crystal & space group & method & result \\
\hline
PuHg$_{8}$ & I4/mmm, no. 139 & r²SCAN & unit cell volume 451.3 Å³; number of formula units Z 2; volume per atom 25.07 Å³ \\
Sr$_{3}$As$_{11}$P$_{3}$ & P1, no. 1 & r2SCAN+rVV10 & unit cell volume (17 atoms) 449.1 Å³; volume per atom 26.42 Å³ \\
Ga$_{2}$AlB$_{3}$P$_{6}$ & P3m1, no. 156 & rev-vdW-DF2 & unit cell volume 204.2 Å³; number of atoms in the cell 12; volume per atom 17.02 Å³ \\
Mn3MoO6 & R-3 & r²SCAN & cell volume (hexagonal axes) 687.0 Å³; number of formula units Z 6 \\
TiZr3S4Se4 & P3m1 & rVV10 & cell volume 283.4 Å³; number of formula units Z 1 \\
Heusler TiCo$_{2}$Sn & - & CHGNet 0.3.0 (machine-learned potential) & cell volume 224.9 Å³; number of atoms in the cell 16 \\
BaMg$_{2}$V$_{2}$O$_{8}$ & I4$_{1}$/acd, no. 142 & r2SCAN+U & unit-cell volume 1303 Å³; number of atoms in the cell 104; volume per atom 12.53 Å³ \\
LiB2C5N & Amm2 & r²SCAN & unit-cell volume 634.3 Å³; number of atoms in the cell 72 \\
Al$_{7}$In & Fm$\bar{3}$m, no. 225 & PET-OMAD-S (machine-learned potential) & unit cell volume 555.6 Å³; number of atoms in the cell 32; volume per atom 17.36 Å³ \\
Na4H3I & Pm-3m & DFT-LDA & volume of the conventional unit cell 169.1 Å³; number of atoms in the cell 8 \\
PbWO$_{5}$ & Amm2, no. 38 & GGA-PBEsol & volume of the conventional unit cell (14 atoms) 210.6 Å³; volume per atom 15.04 Å³ \\
Hf$_{2}$Au & I4/mmm, no. 139 & r2SCAN+D3 & unit cell volume 120.1 Å³; number of formula units Z 2 \\
PtPd$_{2}$Zn$_{6}$ & C2/m, no. 12 & MACE-MPA-0 (machine-learned potential) & conventional cell volume (Z = 2) 261.2 Å³ \\
Hg$_{4}$Cd$_{6}$SnSe$_{12}$ & P$\bar{4}$2m, no. 111 & r2SCAN+rVV10 & unit cell volume 659.6 Å³; number of formula units Z 1 \\
baddeleyite titanium dioxide & - & GGA-PBE & unit-cell volume (12 atoms) 119.7 Å³; volume per atom 9.972 Å³ \\
Cr$_{2}$PdTe$_{6}$ & P$\bar{3}$1m, no. 162 & r2SCAN+rVV10 & cell volume V 233.3 Å³; number of atoms in the cell 9 \\